DFT results

crystal & symmetry & functional & result \\
\hline
Sr5Ni2Zn5 & C2/m & r2SCAN meta-GGA & conventional cell volume 641.3 Å³; number of formula units Z 2 \\
BaGeP & P-6m2 & PET-MAD-S 1.6 (machine-learned potential) & conventional cell volume 79.77 Å³; number of formula units Z 1 \\
aluminum gallium antimonide Al5GaSb6 & Cm & SevenNet-l3i5 (machine-learned potential) & conventional cell volume (24 atoms) 724.4 Å³; volume per atom 30.18 Å³ \\
geikielite (MgTiO3) & R-3 & MACE-MPA-0 (machine-learned potential) & conventional cell volume (hexagonal axes) 319.1 Å³; number of atoms in the cell 30 \\
Sc-Hf-Zr-Ni compound Sc3HfZr2Ni6 & C2/m & PET-OMat-S (machine-learned potential) & conventional cell volume (24 atoms) 386.2 Å³; volume per atom 16.09 Å³ \\
Ta-Ru-Rh-Co compound TaRuRhCo & Pmmm & DFT (PBE) & conventional cell volume (4 atoms) 55.74 Å³; volume per atom 13.93 Å³ \\
cesium tantalum gallium antimonide CsTa8Ga2Sb4 & P4/mmm & r2SCAN meta-GGA & conventional cell volume 360.0 Å³; number of formula units Z 1 \\
ScVO2Br2 & Pmm2 & r2SCAN+D3(BJ)-ATM & conventional cell volume 115.3 Å³; number of atoms in the cell 6 \\
yttrium platinum antimonide YPt6Sb & P4/mmm & HSE06 hybrid DFT & conventional cell volume (Z = 1) 133.6 Å³ \\
In2Al4P3Sb3 & P3m1 & BEEF-vdW & conventional cell volume (12 atoms) 328.9 Å³ \\
scandium iron boride ScFe4B4 & P21/m & r2SCAN meta-GGA & conventional cell volume 170.5 Å³; number of atoms in the cell 18 \\
CuI2Br & P21/m & PET-MAD-S 1.6 (machine-learned potential) & conventional cell volume 256.7 Å³; number of atoms in the cell 8; volume per atom 32.09 Å³ \\
Zr3Co3Ge2Si & P-6 & SevenNet-0 (machine-learned potential) & conventional cell volume (9 atoms) 138.9 Å³ \\
sodium strontium manganese telluride Na2Sr2MnTe4 & P42/mmc & r2SCAN meta-GGA & conventional cell volume (Z = 2) 595.3 Å³ \\
protactinium uranium selenide PaU2Se6 & P-62m & HSE06 hybrid DFT & conventional cell volume 213.2 Å³; number of atoms in the cell 9; volume per atom 23.69 Å³ \\
RbAgAlF6 & C2 & HSE06 hybrid DFT & conventional cell volume 313.1 Å³; number of formula units Z 2 \\
Pd-Au-Al compound Pd2AuAl & P4/nmm & r2SCAN meta-GGA & conventional cell volume (Z = 2) 121.0 Å³; volume per atom 15.13 Å³ \\
Y-Co-Ni compound Y3CoNi2 & P4/mmm & HSE06 hybrid DFT & conventional cell volume (Z = 1) 121.6 Å³ \\
magnesium vanadium oxide Mg3V2O8 & R-3m & HSE06 hybrid DFT & conventional cell volume (hexagonal axes, 39 atoms) 427.0 Å³ \\
La-Cu compound LaCu2 & P6/mmm & r2SCAN+D4 & conventional cell volume 61.05 Å³; number of formula units Z 1 \\
AlGaS3 & R3m & PET-OMAD-S+D3(BJ) (machine-learned potential) & conventional cell volume (hexagonal axes) 261.0 Å³; number of formula units Z 3 \\
Rh2S2BrCl & Cm & r2SCAN+rVV10 & conventional cell volume (12 atoms) 244.2 Å³; volume per atom 20.35 Å³ \\
palladium bismuth antimonide Pd2BiSb & P-6m2 & r2SCAN meta-GGA & conventional cell volume 86.60 Å³; number of atoms in the cell 4 \\
Ge2ZrTiO6 & Pmm2 & DFT (PBEsol) & conventional cell volume 130.1 Å³; number of formula units Z 1 \\